When MnFe6Ge [Cmmm] is calculated with G0W0 from PBEsol, the lifetime of electrons at 2 eV by G0W0 from PBEsol is 2.9 fs, the inelastic mean free path of electrons at 2 eV by G0W0 from PBEsol is 0.7 nm, the inelastic mean free path of electrons at 5 eV by G0W0 from PBEsol is 0.7 nm, the lifetime of holes at 2 eV by G0W0 from PBEsol is 3.4 fs, the inelastic mean free path of holes at 2 eV by G0W0 from PBEsol is 0.3 nm and the ratio of majority to minority electrons' paths at 2 eV by G0W0 from PBEsol is 4.1.